Calculated properties

r²SCAN+D3 predicts that churchite-type YPO4·2H2O has a theoretical smallest direct bandgap minus fundamental bandgap of an isolated layer of 0.00 eV, an ionisation energy of a free-standing layer of 6.85 eV, a vacuum-level shift from one side of a freestanding layer to the other of 0.00 eV, a theoretical Eg(monolayer) − Eg(bulk) of -0.85 eV and a total magnetic moment per area of an isolated single layer of 0 μB per nm².
r²SCAN+rVV10 gives rhombohedral NbSiSe3 (No. 148) a theoretical smallest direct bandgap minus fundamental bandgap of an isolated layer of 0.26 eV, an ionisation energy of a free-standing layer of 5.14 eV, a vacuum-level shift from one side of a freestanding layer to the other of 0.00 eV, a theoretical Eg(monolayer) − Eg(bulk) of 0.08 eV and a total magnetic moment per area of an isolated single layer of 0 μB per nm².